| Compound | Space group | Theory | Remark | Result |
|---|---|---|---|---|
| Hf₂SnGeO₈ | Immm, no. 71 | DFT-PBE | - | volume of the unit cell 288.0 Å³; number of formula units Z 2 |
| Ca₂Cu₂SbAs | P-6m2, no. 187 | PET-OMAD-S (machine-learned potential) | - | cell volume (6 atoms) 125.9 Å³; volume per atom 20.98 Å³ |
| CdO | P4₂/mmc, no. 131 | DFT (r2SCAN) | - | unit cell volume (4 atoms) 64.74 Å³; volume per atom 16.19 Å³ |
| C2NS5Cl | P1 | r2SCAN+D4 | - | cell volume V (Z = 1) 176.7 Å³ |
| Sc₃AlN₄ | C2/m, no. 12 | revTPSS | - | conventional cell volume (16 atoms) 172.6 Å³; volume per atom 10.79 Å³ |
| rock-salt LaN | Fm-3m, no. 225 | DFT (r2SCAN) | - | volume of the conventional unit cell (8 atoms) 148.9 Å³; volume per atom 18.61 Å³ |
| TiNiIr2 | P4/mmm | DFT (r2SCAN) | - | cell volume V 53.48 Å³; number of atoms in the cell 4 |
| tavorite-type LiAl(PO₄)F | - | DFT (r2SCAN) | - | unit cell volume (16 atoms) 158.1 Å³ |
| KCu4(PO4)3 | P-1 | DFT (r2SCAN) | - | unit cell volume 474.8 Å³; number of formula units Z 2 |
| HfZrNb₂ | Cmm2, no. 35 | PET-OMat-S (machine-learned potential) | - | unit cell volume (8 atoms) 163.8 Å³; volume per atom 20.48 Å³ |
| SnHgS₂ | P3m1, no. 156 | r2SCAN+SOC | doubtful: it relaxed to a cell whose proportions differ from the given one's by over 8% | unit cell volume (Z = 1) 111.8 Å³; volume per atom 27.94 Å³ |
| BaRh₂P₂ | I4/mmm, no. 139 | r2SCAN+rVV10 | - | unit cell volume (Z = 2) 195.6 Å³ |
| Au2In | P63/mmc | SevenNet-l3i5 (machine-learned potential) | - | cell volume 118.0 Å³; number of atoms in the cell 6 |
| chalcopyrite TlCuSe₂ | - | MS2 | - | unit-cell volume 406.4 Å³; number of atoms in the cell 16 |
| CuNi₅Al₂ | I4/mmm, no. 139 | DFT-PBEsol | - | unit cell volume 176.4 Å³; number of atoms in the cell 16 |
| Fe₃Sc₂Ga₃S₁₂ | P6₃, no. 173 | DFT (r2SCAN) | - | conventional cell volume 872.8 Å³; number of formula units Z 2 |